Calculated properties

crystal, symmetry, system, functional, remark, result
AgGaS5Zn3, "P1, No. 1", "Si replacing Ga (Si_Ga), 1a (0.51, 0.73, 0.2)", r2SCAN with HSE06 band edges, -, number of unpaired electrons per defect of charge +1 0.00; number of unpaired electrons per defect of charge 0 1; number of unpaired electrons per defect of charge -1 0.00
AlVO4 (aluminum vanadate), "P-1, No. 2", "Mo replacing vanadium (Mo_V), lattice site 2i, frac. coords [0.48, 0.2, 0.38]", r2SCAN with HSE06 band edges, further charges may be stable, number of unpaired electrons per defect of charge +1 0.00; number of unpaired electrons per defect of charge 0 1
ordered Mg0.5Cd0.5Se, "R3m, No. 160", "antisite Cd on the Se sublattice (Cd_Se), 3a (0, 0, 0.88)", r2SCAN+rVV10 with HSE06 band edges, -, number of unpaired electrons per defect of charge +2 0.00; number of unpaired electrons per defect of charge +1 1; number of unpaired electrons per defect of charge 0 0.00
Sr(OH)2 (strontium hydroxide), "Pnma, No. 62", Y replacing Sr (Y_Sr), r2SCAN with HSE06 band edges, -, number of unpaired electrons per defect of charge +1 0.00; number of unpaired electrons per defect of charge 0 1; number of unpaired electrons per defect of charge -1 0.00
AcCl3 (actinium chloride), "P6_3/m, No. 176", Cl vacancy (V_Cl), r2SCAN+rVV10 with HSE06 band edges, -, number of unpaired electrons per defect of charge +1 0.00; number of unpaired electrons per defect of charge 0 1; number of unpaired electrons per defect of charge -1 0.00
half-Heusler RuSbTa, -, N replacing Sb (N_Sb), r2SCAN with HSE06 band edges, further charges may be stable, number of unpaired electrons per defect of charge -4 0.00
marcasite-type iron diselenide, -, O replacing Se (O_Se), r2SCAN with HSE06 band edges, further charges may be stable, number of unpaired electrons per defect of charge +2 2; number of unpaired electrons per defect of charge -1 1; number of unpaired electrons per defect of charge -2 0.00
orthorhombic-I hafnium oxide, "Pbca, No. 61", Sc replacing Hf (Sc_Hf), r2SCAN with HSE06 band edges, -, number of unpaired electrons per defect of charge +1 0.00; number of unpaired electrons per defect of charge 0 1; number of unpaired electrons per defect of charge -1 0.00